Simulation summary

Ti2Co3Ir3 (Pmmm)
functional: r2SCAN meta-GGA
energy above hull: 82 meV/atom
cohesive energy: 6.10 eV/atom
states at Fermi level: 0.65 per eV per atom
unenhanced Sommerfeld coefficient: 12.16 mJ/(mol K²)
density: 13.36 g/cm³
formation energy with spin-orbit coupling: -0.488 eV/atom